Simulation summary

r2SCAN+U run on CaV4O9 [P4/n] finished: unit cell volume = 345.5 Å³, number of formula units Z = 2
vdW-DF3-opt2 run on Zr4AsSBr4 [P-3m1] finished: unit-cell volume = 235.4 Å³, number of formula units Z = 1
DFT (r2SCAN) run on PtAuGa2 [P-3m1] finished: conventional cell volume = 71.64 Å³, number of atoms in the cell = 4
r2SCAN+D3(BJ)-ATM run on LiNbO3 [R3m] finished: unit-cell volume (hexagonal axes, Z = 3) = 185.1 Å³
MS2 run on antifluorite K2Se [Fm-3m] finished: unit cell volume = 449.5 Å³, number of atoms in the cell = 12
DFT (r2SCAN) run on YRh5Sb2 [Immm] finished: unit cell volume (16 atoms) = 288.8 Å³, volume per atom = 18.05 Å³
r2SCAN+U run on Mg4Ni2SiO8 [I4/mmm] finished: cell volume (Z = 2) = 285.0 Å³
SevenNet-l3i5+D3(BJ) (machine-learned potential) run on C16H22Br6F2N2Sn [P-1] finished: conventional cell volume = 587.2 Å³, number of formula units Z = 1
hybrid DFT (HSE06) run on Ca2GaSbN4 [Pmn21] finished: unit cell volume = 244.2 Å³, number of formula units Z = 2, volume per atom = 15.26 Å³
DFT (r2SCAN) run on Be12Pt [I4/mmm] finished: volume of the unit cell (Z = 2) = 218.5 Å³
hybrid DFT (HSE06) run on KAgSc2V4O14 [P2] finished: cell volume = 309.3 Å³, number of formula units Z = 1
hybrid DFT (HSE06) run on MgY2Se4 [I-4] finished: unit-cell volume (14 atoms) = 469.8 Å³
DFT (r2SCAN) run on Li3BaCaPN4 [P-1] finished: unit cell volume (20 atoms) = 239.2 Å³, volume per atom = 11.96 Å³
DFT (r2SCAN) run on Ca2ScPaN4 [P2/m] finished: cell volume V (8 atoms) = 114.3 Å³, volume per atom = 14.29 Å³
MACE-MPA-0 (machine-learned potential) run on Ta8Au [I4/mmm] finished: cell volume (18 atoms) = 328.0 Å³, volume per atom = 18.22 Å³
DFT (r2SCAN) run on ZnTeO4 [C2/c] finished: cell volume (24 atoms) = 319.0 Å³
DFT (r2SCAN) run on PbSnO4 [P3121] finished: cell volume = 297.0 Å³, number of atoms in the cell = 18, volume per atom = 16.50 Å³
DFT (PBEsol) run on MgTe [R3m] finished: volume of the conventional unit cell (hexagonal axes) = 801.1 Å³, number of formula units Z = 12
MACE-MPA-0 (machine-learned potential) run on ZrNbRu2 [Fm-3m] finished: unit cell volume = 269.7 Å³, number of formula units Z = 4, volume per atom = 16.86 Å³
hybrid DFT (HSE06) run on CaLa2CSn [P4/mmm] finished: cell volume (5 atoms) = 136.9 Å³, volume per atom = 27.39 Å³
DFT (r2SCAN) run on YNbB4 [P6/mmm] finished: unit cell volume (Z = 1) = 62.52 Å³
PBEsol+D3 run on Al3PAs2 [I-4m2] finished: volume of the unit cell (12 atoms) = 265.1 Å³
MACE-MPA-0 (machine-learned potential) run on Cu2Pt3Ag4 [Imm2] finished: volume of the conventional unit cell (Z = 2) = 285.6 Å³, volume per atom = 15.86 Å³
DFT (r2SCAN) run on YLuZr2Co2Ni2Al2 [Pmm2] finished: cell volume = 168.9 Å³, number of atoms in the cell = 10, volume per atom = 16.89 Å³
PET-OMAD-S (machine-learned potential) run on CaAuAg [Imm2] finished: volume of the unit cell (12 atoms) = 262.1 Å³, volume per atom = 21.85 Å³
r2SCAN+U run on PbFe2O4 [Ama2] finished: unit cell volume (28 atoms) = 439.6 Å³
hybrid DFT (HSE06) run on ZrSnO4 [Pmm2] finished: unit cell volume = 298.8 Å³, number of atoms in the cell = 24
r2SCAN+rVV10 run on Na3Fe4O8 [P1] finished: cell volume = 203.1 Å³, number of formula units Z = 1, volume per atom = 13.54 Å³
DFT (PBEsol) run on BaCaTi2O6 [P4mm] finished: unit cell volume (10 atoms) = 120.1 Å³, volume per atom = 12.01 Å³
r2SCAN+U run on LaBe3CoAlO7 [P31c] finished: conventional cell volume = 249.1 Å³, number of formula units Z = 2
DFT (r2SCAN) run on LiNO2 [Imm2] finished: unit cell volume (8 atoms) = 79.41 Å³, volume per atom = 9.927 Å³
DFT (LDA) run on SnGeSe2 [Cm] finished: unit cell volume = 187.1 Å³, number of formula units Z = 2